DFT results

At the HSE06 hybrid DFT level, Sc₂AsSb [Imma] (remark: doubtful: it includes the strain energy of another functional's geometry) shows an energy difference ΔE with respect to the P4/mmm ordered configuration of -23.94 meV per atom.